Computed values

[r2SCAN meta-GGA] CsHP2O6 (space group P-1, #2): E_g (r2SCAN, no SOC) = 6.14 eV
[r2SCAN+U] PaNiF6 (space group Fm-3m, #225): convex hull distance ΔE_hull = 85 meV atom⁻¹, mass density = 4.54 g/cm³, energy of formation including the spin-orbit interaction = -3.413 eV atom⁻¹
[r2SCAN+rVV10 shifted to the HSE06 gap] C9H10ClNO3 (space group Cc, #9): index of refraction along b at a wavelength of 589 nm = 1.70, index of refraction at 52° to the a-axis for a wavelength of 589 nm = 1.77, refractive index at 589 nm at 33° to the c axis = 1.84
[r2SCAN meta-GGA] BaCa2Ge4 (space group Immm): modulus of rigidity (G) = 31.6 GPa, elastic modulus (E) = 77.1 GPa, Poisson ratio (ν) = 0.22, mass density = 4.61 g/cm³, bulk modulus (K) = 45.5 GPa, universal elastic anisotropy index = 0.23
[r2SCAN meta-GGA] NaCd(BF4)F2 (space group C2): theoretical energy band gap = 4.95 eV
[r2SCAN meta-GGA] hexagonal BN, vacancy-Mg pair (V_B–Mg_B) (remark: Mg_B–v_B(-1) has rearranged away from the named sites; Mg_B–v_B can rearrange into a lower defect; v_B can rearrange into a lower defect): complex binding energy ((Mg_B–V_B)⁻¹ formed from Mg_B⁰ + V_B⁻¹, positive if bound) = 2.56 eV
[r2SCAN meta-GGA] In6Ti5 (space group Immm, #71): d ln μ/d ln V of the magnetic moment μ = 3.93, bulk modulus (K) = 84.9 GPa
[TM] CrCo3 (space group P63/mmc) (remark: doubtful): total magnetic moment per atom = 0.24 μ_B/atom